{"compound": "Ca4AsTe2Cl", "space_group": "I4/mmm, tetragonal", "method": "PBEsol", "unit cell volume [Å³]": 460.2, "number of formula units Z": 2}
{"compound": "Sc4BiS3", "space_group": "Pmmm", "method": "MACE-MPA-0 (machine-learned potential)", "unit cell volume (8 atoms) [Å³]": 161.5}
{"compound": "In2BiSe", "space_group": "R-3m", "method": "r2SCAN", "unit cell volume (hexagonal axes, 12 atoms) [Å³]": 334.7}
{"compound": "Ag2CuSn", "space_group": "Pm, monoclinic", "method": "PBEsol", "unit cell volume (8 atoms) [Å³]": 134.4, "volume per atom [Å³]": 16.80}